Within PBEsol+DMFT, a nitrogen-for-oxygen substitution (site 1 of 4) in HfW₂TiO₈ (Imm2) (12.5% N) is found to have a largest persistent d-electron local moment in the paramagnet of 0.108 Bohr magnetons and a max. d-shell μ_inst of 1.214 Bohr magnetons. Within PBEsol+DMFT, TiCoPtAl (F-43m) is found to have a largest persistent d-electron local moment in the paramagnet of 1.234 Bohr magnetons and a max. d-shell μ_inst of 1.655 Bohr magnetons. Neutral germanium on the cobalt site (9-fold site) in Co₂Ge (P4/nmm) (24-atom cell) was studied in PBEsol+DMFT, where its largest persistent d-electron local moment in the paramagnet equals 0.464 Bohr magnetons and its max. d-shell μ_inst equals 1.468 Bohr magnetons. Within PBEsol+DMFT, MnRu₄CuGa₂ (P4/mmm) is found to have a largest persistent d-electron local moment in the paramagnet of 2.802 Bohr magnetons and a max. d-shell μ_inst of 3.136 Bohr magnetons. CuO (P4₂/mmc) (+1.5% shear strain between [001] and [100]) was studied in PBEsol+DMFT, where its largest persistent d-electron local moment in the paramagnet equals 0.831 Bohr magnetons and its max. d-shell μ_inst equals 0.937 Bohr magnetons. Within PBEsol+DMFT, PdSn₄ (Ccce) (+1% biaxial strain in the (001) plane) is found to have a largest persistent d-electron local moment in the paramagnet of 0.000 Bohr magnetons, a max. d-shell μ_inst of 0.726 Bohr magnetons and a quasiparticle mass enhancement 1/Z of 1.003. Within PBEsol+DMFT, a (100) slab of MoCoP (Pnma) (5.7 Å film) is found to have a largest persistent d-electron local moment in the paramagnet of 0.227 Bohr magnetons, a max. d-shell μ_inst of 1.835 Bohr magnetons and a quasiparticle mass enhancement 1/Z of 1.274. HfTiFe₄Al₂ (P4/nmm) (2 + 2 superlattice) was studied in PBEsol+DMFT, where its largest persistent d-electron local moment in the paramagnet equals 0.474 Bohr magnetons, its max. d-shell μ_inst equals 1.742 Bohr magnetons and its quasiparticle mass enhancement 1/Z equals 1.536. Within PBEsol+DMFT, Co₄Ga₃Sn (R-3m) is found to have a largest persistent d-electron local moment in the paramagnet of 0.349 Bohr magnetons and a max. d-shell μ_inst of 1.383 Bohr magnetons. CuNi4In (P-6m2) was studied in PBEsol+DMFT, where its largest persistent d-electron local moment in the paramagnet equals 0.219 Bohr magnetons, its max. d-shell μ_inst equals 1.009 Bohr magnetons and its quasiparticle mass enhancement 1/Z equals 1.767. Within PBEsol+DMFT, NiPd₃ (Cmmm) (on the lattice of PtPd3) is found to have a largest persistent d-electron local moment in the paramagnet of 0.903 Bohr magnetons and a max. d-shell μ_inst of 1.048 Bohr magnetons. Within PBEsol+DMFT, an iron-for-niobium substitution in NbS (P-6m2) (12.5% Fe) is found to have a largest persistent d-electron local moment in the paramagnet of 1.357 Bohr magnetons and a max. d-shell μ_inst of 2.097 Bohr magnetons. Within PBEsol+DMFT, V₂CrFe (Fm-3m) is found to have a largest persistent d-electron local moment in the paramagnet of 0.146 Bohr magnetons, a max. d-shell μ_inst of 1.875 Bohr magnetons and a quasiparticle mass enhancement 1/Z of 1.236. Within PBEsol+DMFT, a (110) slab of NbRuCu (I4mm) (11.4 Å film) is found to have a largest persistent d-electron local moment in the paramagnet of 0.194 Bohr magnetons, a max. d-shell μ_inst of 1.771 Bohr magnetons and a quasiparticle mass enhancement 1/Z of 1.131. Y₃Co₂Ga (P4/mmm) (-0.75% biaxial strain in the (001) plane) was studied in PBEsol+DMFT, where its largest persistent d-electron local moment in the paramagnet equals 0.590 Bohr magnetons, its max. d-shell μ_inst equals 1.534 Bohr magnetons and its quasiparticle mass enhancement 1/Z equals 2.161. Within PBEsol+DMFT, TiFe₂Al (P4/mmm) (-0.75% biaxial strain in the (100) plane) is found to have a largest persistent d-electron local moment in the paramagnet of 0.353 Bohr magnetons, a max. d-shell μ_inst of 1.686 Bohr magnetons and a quasiparticle mass enhancement 1/Z of 1.443. V₂NiPd₅ (I4/mmm) was studied in PBEsol+DMFT, where its largest persistent d-electron local moment in the paramagnet equals 1.676 Bohr magnetons, its max. d-shell μ_inst equals 2.425 Bohr magnetons and its quasiparticle mass enhancement 1/Z equals 2.547. TiVMn₂S₈ (P-1) was studied in PBEsol+DMFT, where its largest persistent d-electron local moment in the paramagnet equals 2.929 Bohr magnetons and its max. d-shell μ_inst equals 3.200 Bohr magnetons. Within PBEsol+DMFT, a nitrogen-for-carbon substitution (next to 5 Ti and 1 V) in Ti₂VC₃ (I4/mmm) (6.67% N) is found to have a largest persistent d-electron local moment in the paramagnet of 0.186 Bohr magnetons and a max. d-shell μ_inst of 1.732 Bohr magnetons. Within PBEsol+DMFT, FeCl₂ (P2₁) (remark: not the ground state) is found to have a largest persistent d-electron local moment in the paramagnet of 3.876 Bohr magnetons and a max. d-shell μ_inst of 3.892 Bohr magnetons. FePtNi₅ (R3m) was studied in PBEsol+DMFT, where its largest persistent d-electron local moment in the paramagnet equals 2.145 Bohr magnetons and its max. d-shell μ_inst equals 2.548 Bohr magnetons. A (110) slab of LiZrRhSn (F-43m) (6.8 Å film) was studied in PBEsol+DMFT, where its largest persistent d-electron local moment in the paramagnet equals 0.039 Bohr magnetons, its max. d-shell μ_inst equals 1.209 Bohr magnetons and its quasiparticle mass enhancement 1/Z equals 1.020. Within PBEsol+DMFT, ScTiIrCo (F-43m) is found to have a largest persistent d-electron local moment in the paramagnet of 0.626 Bohr magnetons and a max. d-shell μ_inst of 1.593 Bohr magnetons. LuTiZr₆ (P-6m2) was studied in PBEsol+DMFT, where its largest persistent d-electron local moment in the paramagnet equals 0.168 Bohr magnetons, its max. d-shell μ_inst equals 1.645 Bohr magnetons and its quasiparticle mass enhancement 1/Z equals 1.048.